Computed values

r²SCAN+U gives triclinic Sr5Ni3O12 [P-1, #2] a volume of the conventional unit cell (Z = 1) of 263.0 Å³ and a volume per atom of 13.15 Å³.
r²SCAN+rVV10 gives trigonal Ag5HgSbO6 [P-31c, #163] a volume of the conventional unit cell of 371.0 Å³ and a number of atoms in the cell of 26.
LDA predicts that orthorhombic ScGaN2 [Cmmm, #65] has a volume of the conventional unit cell of 243.7 Å³ and a number of atoms in the cell of 24.
PBE+D3(BJ) predicts that Ge2N2O [Cmc21] has a volume of the conventional unit cell of 277.2 Å³ and a number of atoms in the cell of 20.
r²SCAN predicts that cubic PdPtBe2 [Fm-3m, #225] has a volume of the conventional unit cell of 179.7 Å³ and a number of atoms in the cell of 16.
MACE-MPA-0 (machine-learned potential) gives triclinic BaB2SiS6 [P1, #1] a volume of the conventional unit cell of 195.1 Å³ and a number of atoms in the cell of 10.
r²SCAN gives Heusler MgNi2Sn a volume of the conventional unit cell (Z = 4) of 228.2 Å³.
r²SCAN+rVV10 gives monoclinic Al2Si2O5(OH)4 [Cc, #9] a volume of the conventional unit cell (Z = 4) of 645.3 Å³ and a volume per atom of 9.490 Å³.
r²SCANh gives monoclinic Cu16Si8OSe16S7 [Pm, #6] a volume of the conventional unit cell of 937.0 Å³ and a number of formula units Z of 1.
r²SCAN gives hexagonal Tl3CuSn2Se3S3 [P6_3, #173] a volume of the conventional unit cell of 602.2 Å³ and a number of atoms in the cell of 24.
PBE+U gives rhombohedral MgV3Mn4O12 [R-3, #148] a volume of the conventional unit cell (hexagonal axes, Z = 3) of 637.2 Å³.
r²SCAN gives orthorhombic Lu5TiZn6 [Immm, #71] a volume of the conventional unit cell (Z = 2) of 475.3 Å³.
r²SCAN gives Al2PSb [P3m1] a volume of the conventional unit cell (4 atoms) of 98.90 Å³.
r²SCAN predicts that tetragonal Ag2MgInS4 [I-4, #82] has a volume of the conventional unit cell of 379.0 Å³ and a number of formula units Z of 2.
PBEsol predicts that tetragonal NaAgZn2F6 [P4/mmm, #123] has a volume of the conventional unit cell (10 atoms) of 127.4 Å³.
CHGNet 0.3.0 (machine-learned potential) gives bcc In a volume of the conventional unit cell of 56.27 Å³, a number of atoms in the cell of 2 and a volume per atom of 28.14 Å³.
r²SCAN gives orthorhombic RuCuAl4 [Cmmm, #65] a volume of the conventional unit cell of 166.4 Å³, a number of atoms in the cell of 12 and a volume per atom of 13.87 Å³.
PBEsol predicts that hexagonal MgIn2 [P-62m, #189] has a volume of the conventional unit cell of 142.4 Å³ and a number of atoms in the cell of 6.
r²SCAN predicts that TiPtAl2 [P4/mmm] has a volume of the conventional unit cell of 60.86 Å³ and a number of atoms in the cell of 4.
r²SCAN+D3(BJ) predicts that Ge2S3Se [P3m1] has a volume of the conventional unit cell (6 atoms) of 122.6 Å³.
PET-MAD-S 1.6 (machine-learned potential) gives tetragonal PbSn4Te5 [I4/mmm, #139] a volume of the conventional unit cell of 662.0 Å³ and a number of formula units Z of 2.
BEEF-vdW gives NaKAuP [Ama2] a volume of the conventional unit cell (16 atoms) of 424.7 Å³.
SevenNet-0 (machine-learned potential) predicts that monoclinic Sr2ZrRuO6 [C2/m, #12] has a volume of the conventional unit cell (20 atoms) of 269.3 Å³.
PET-OMAD-S (machine-learned potential) predicts that L10 NiZn [P4/mmm, #123] has a volume of the conventional unit cell (2 atoms) of 22.97 Å³ and a volume per atom of 11.48 Å³.